{"compound": "As6Ca5Ga2", "space_group": "Pbam", "system": "V_{As} defect, site 4h at 0.02 0.41 0.5, in the growth that favours it most", "method": "r²SCAN with HSE06 band edges", "formation energy with Fermi level in mid gap [eV]": 0.90}
{"compound": "AlFe2GaHf2Ir2", "space_group": "P-4m2", "method": "r²SCAN", "net moment [μB per atom]": 0.00}
{"compound": "Ca2TiO4", "space_group": "Fddd", "method": "r²SCAN shifted to the HSE06 gap", "refractive index at 589 nm (along a)": 1.87, "refractive index at 589 nm (along b)": 1.93, "refractive index at 589 nm (along c)": 1.85}
{"compound": "BGaO4Sn", "space_group": "Pnma", "method": "PBEsol", "hole mass (harmonic mean over directions) [m_e]": 1.795}